DFT results

orthorhombic BaLiPuS₃ (Cmcm, orthorhombic) by HSE → calculated band gap 1.74 eV
alamosite (lead metasilicate) by B3LYP → calculated band gap 4.70 eV
hexagonal CaFe₂In₉ (P6/mmm, hexagonal) by r²SCAN → calculated band gap 0.00 eV
orthorhombic magnesium gallate (Pnma, orthorhombic) by GW (G₀W₀@PBE) → calculated band gap 4.89 eV
CuGe2O5 (P-1) by revPBE0 → calculated band gap 4.34 eV
rhombohedral NiPt₂Si₃ (R3m, rhombohedral), -2% biaxial strain parallel to (112̄0) by HSE → calculated band gap 0.00 eV
Ag2PO3F (C2/c) by r²SCAN → calculated band gap 1.39 eV
cubic Mn₂RuSn(110) slab (F4̄3m, cubic), 6.4 Å thick layer by HSE → calculated band gap 0.00 eV
orthorhombic sodium yttrium borohydride (Cmcm, orthorhombic) by HSE → calculated band gap 7.05 eV
rhombohedral Ga₂In₅PSb₆ (R3m, rhombohedral) by revPBE0 → calculated band gap 0.53 eV
cubic InRu₂Zr (Fm3̄m, cubic) by HISS → calculated band gap 0.00 eV
Hf3IrGa3 (Cmcm) by r²SCAN → calculated band gap 0.00 eV
monoclinic Na₂PaPuTe₄ (P2/m, monoclinic) by HSE → calculated band gap 0.00 eV
trigonal Ga₂GeSb₂Te₇ (P3̄m1, trigonal), lattice fixed to that of Sc₂GeSb₂Te₇ by HSE → calculated band gap 0.00 eV
monoclinic ClFO₂ (Cc, monoclinic) by TASK → calculated band gap 4.92 eV
NbMo3CN3 (P3m1) by HSE → calculated band gap 0.00 eV
monoclinic AlIn₃N₃P(010) slab (Cm, monoclinic), 10.7 Å thick layer by LAK → calculated band gap 0.61 eV
α-titanium aluminum carbide 312, -2% biaxial strain parallel to (112̄0) by HSE → calculated band gap 0.00 eV [measured: unstrained Ti3AlC2 (MAX phase, P63/mmc): band gap = 0 eV (a metal, no gap)]
Zn2GeSiN4 (Pmn21) by HSE → calculated band gap 3.48 eV
orthorhombic AuCdCsS₂ (Cmme, orthorhombic) by HSE → calculated band gap 3.11 eV [measured: AuCdCsS2 (phase not stated): band gap = 3.0 eV]
Ba3Sr3Zn2 (Immm) by BEEF-vdW → calculated band gap 0.00 eV
SiGe (Imm2), at 2 GPa by LMBJ → calculated band gap 0.62 eV [measured: Si0.5Ge0.5 (alloy, amorphous): optical gap = 1.43 eV (film, hydrogenated a-Si,Ge:H, about 50 at.% Ge, magnetron sputtered, Tauc plot)]
Ti3Pt3PbSi2 (Imm2), on the lattice of Ti3Pt3GeSi2 by r²SCAN → calculated band gap 1.14 eV
tetragonal BaPtSi₂Sn (I4mm, tetragonal) by HSE → calculated band gap 0.00 eV
monoclinic Al₃CHf₆N₂ (C2/m, monoclinic) by HSE → calculated band gap 0.00 eV
rhombohedral AgCo (R3̄m, rhombohedral), (101̄1)-layered antiferromagnetic order by LDA → calculated band gap 0.00 eV
orthorhombic CoLiO₃Rb (Cmcm, orthorhombic) by r2SCAN+U → calculated band gap 0.63 eV
trigonal CSiTiV (P3̄m1, trigonal), uniaxial strain ε = -0.8% along [0001] by r²SCAN → calculated band gap 0.00 eV
Mg2C (Fm-3m) by HSE → calculated band gap 1.40 eV
orthorhombic Ca₂Hf₂O₃S₃ (Fmm2, orthorhombic) by r²SCAN → calculated band gap 2.06 eV
Zr2Ni2Pd2InAl (P-4m2) by r²SCAN → calculated band gap 0.00 eV
monoclinic AlAs₆BGa₂Y₂ (C2, monoclinic) by B3PW91 → calculated band gap 1.70 eV